Simulation summary

formula & space group & system & functional & result \\
\hline
Ca2ScWO6 & C2/m & - & r2SCAN+U & effective mass of holes in the b direction 4.2 m₀; mh* along c 4.2 m₀ \\
NaLi2SiF8 & P2/m & - & r2SCAN & CBM effective mass 5.10 m₀ \\
NbMoW5 & Cm & - & r2SCAN & unit-cell parameter a 7.808 Å; cell length b 4.506 Å; c-axis lattice parameter 6.939 Å; mass density 16.26 g/cm³; mean nearest-neighbour distance 2.735 Å; angle β between the conventional lattice vectors a and c 112.1 deg \\
La6CoRu2 & P21/c & - & r2SCAN & EFG tensor eigenvalue Vzz for Co -6.41 ×10²¹ V/m²; asymmetry parameter η of the Co EFG tensor 0.87; magnitude of CQ(Co) 65.1 MHz; highest NQR transition frequency for Co 12.8 MHz; EFG tensor eigenvalue Vzz for Ru -9.08 ×10²¹ V/m²; asymmetry parameter η of the Ru EFG tensor 0.07 \\
Ba2Ag2Au15 & R-3m & - & r2SCAN & formation energy from the elements -0.32 eV per atom \\
SrCrN2 & P21/c & - & r2SCAN & computed derivative of the smallest direct gap with respect to ln V -1.39 eV; relative change in magnetic moment per unit volumetric strain, (dM/M)/(dV/V) 0.97; modulus of hydrostatic compression 91.6 GPa \\
Ag2InAlSe4(102) surface & I-4 & Se termination above Ag2InAlSe2, from the bulk band edges & r2SCAN+rVV10 & surface ionization potential (IP) 5.87 eV \\
LaNbSi3 & P63/mmc & - & r2SCAN & mean atomic volume 19.6 Å3/atom \\